Calculated properties

Q: What does r2SCAN give for Ti8BiO7 in Cmmm?
A: The theoretical band gap is 0.00 eV.

Task: estimate the r2SCAN+U shifted to the HSE06 gap result for W2O13P3 in P-1.
Answer: theoretical absorption onset relative to the band gap 0.14 eV, absorption threshold for vertical transitions at α = 10 μm⁻¹ 4.28 eV, α_direct at λ = 589 nm 0.00 per μm and ideal solar conversion efficiency of a 0.5 micron thick PV cell without phonon-assisted absorption 8.3 %

Task: estimate the RPA+ on r2SCAN's orbitals result for P(i) diffusion in rhombohedral YOF (q = -1) (remark: this method missed its lab check).
Answer: 3D migration barrier 1.20 eV

Task: estimate the r2SCAN with spin–orbit coupling result for BeCuRbSe2 in Cmme.
Answer: magnitude of the valence-band spin splitting 0.00 meV, valence-band spin-splitting coefficient α 0.00 eV Å, spin splitting of the conduction band 0.00 meV and conduction-band spin-splitting coefficient α 0.00 eV Å

Task: estimate the HSE06 result for VTl2LiBr6 in P-1.
Answer: size of the largest magnetic moment inside any vanadium atomic sphere 1.83 μ_B

Task: estimate the HSE06 result for the C–O complex (C(S)–O(S)) in 2H-WS2 in P63/mmc (remark: C_S–O_S(-1) has its parts in two layers).
Answer: magnetic moment (q = -1) 1 μ_B

Task: estimate the r2SCAN result for a vanadium substitutional on Hf (next to 6 S) in a sheet of SnHf2S5Se (on 1 of 6 sublattice sites).
Answer: net μ_spin per cell 1 μ_B and maximum spin magnetic moment on a single atom 1.027 μ_B

Q: What does r2SCAN+rVV10 give for V2AcCs3S8 in P-3m1?
A: The effective mass of holes in the a–b plane is 1.8 m_e and the hole effective mass along the c axis is 2.3 m_e.

Q: What does r2SCAN+rVV10 give for SnGeO3 in R-3?
A: The pressure coefficient dω/dp of the highest optical phonon is 4.9 cm-1/GPa, the Grüneisen constant of the highest-frequency vibration is 0.18, the lowest Grüneisen parameter among modes from 50 cm-1 upward is -0.25 and the elastic bulk modulus is 26 GPa.

Task: estimate the r2SCAN+rVV10 with HSE06 band edges result for the tetragonal lanthanum oxybromide (001)/rhombohedral KYS2(10-14) heterojunction.
Answer: valence band discontinuity ΔEv (positive if higher in LaOBr) -1.96 eV and conduction band discontinuity ΔEc (positive if higher in LaOBr) -0.183 eV

Q: What does rev-vdW-DF2 give for BiCuO2 in P21/m?
A: The cell volume per atom is 16.4 Å³/atom.

Q: What does r2SCAN+rVV10 give for Ge0.38Te0.62 glass (remark: a learned potential made the glass; this method failed its lab check; its conductivities tend to be low)?
A: The κ at 300 K in the Allen-Feldman model is 0.144 W/m-K and the 300 K thermal diffusivity is 0.117 mm²/s.